crystal, space group, method, result
Nb1 Rb2 S1 Se2, C2/m, r2SCAN+rVV10, quadrupole coupling size (S) 3.79 MHz; highest NQR line (S) 1.91 MHz
Ga1 N1 Ta1 Ti1, P-6m2, DFT (r2SCAN), quadrupole coupling size (Ta) 749 MHz; highest NQR line (Ta) 160 MHz; field gradient Vzz (N) 0.16 ×10²¹ V/m²; field gradient's asymmetry (N) 0.00; quadrupole coupling size (N) 0.078 MHz; highest NQR line (N) 0.058 MHz